First-principles data

| Formula | Space group | Functional | Result |
|---|---|---|---|
| NbRuSi | F4̄3m, #216 | r2SCAN+rVV10 | unit cell volume 203.1 Å³; number of atoms in the cell 12 |
| Ca2DyTaO6 | Pc | r2SCAN meta-GGA | unit cell volume 260.0 Å³; number of atoms in the cell 20; volume per atom 13.00 Å³ |
| SbSeCl | C2/m, #12 | HSE06+D3(BJ) | cell volume (12 atoms) 309.4 Å³ |
| NbW₂MoSe₈ | P3m1, #156 | rVV10 | conventional cell volume (Z = 1) 260.8 Å³ |
| Rb3As9P2 | Pbcn | r2SCAN+rVV10 | cell volume V (56 atoms) 1764 Å³ |
| PbGe₃ | R3m, #160 | PET-OMAD-S (machine-learned potential) | volume of the conventional unit cell (hexagonal axes, 12 atoms) 326.4 Å³; volume per atom 27.20 Å³ |
| HfZrTiTeSe5 | P1 | r2SCAN+D3(BJ) | volume of the unit cell (Z = 1) 228.0 Å³ |
| Ca₄Ga₃Te | Cmcm, #63 | r2SCAN meta-GGA | unit cell volume (32 atoms) 899.5 Å³; volume per atom 28.11 Å³ |
| Ba2SrCa7Cd2 | I4mm | HSE06 hybrid DFT | volume of the conventional unit cell (24 atoms) 1035 Å³; volume per atom 43.15 Å³ |
| Mg₂HgGe | Fm3̄m, #225 | B1WC | volume of the unit cell 313.1 Å³; number of formula units Z 4; volume per atom 19.57 Å³ |
| CuAlTe2 | I-42d | revPBE+D3(BJ) | volume of the conventional unit cell (16 atoms) 426.0 Å³ |
| ZnF₂·4H₂O | Pca2₁, #29 | r2SCAN+rVV10 | cell volume V 481.8 Å³; number of atoms in the cell 60 |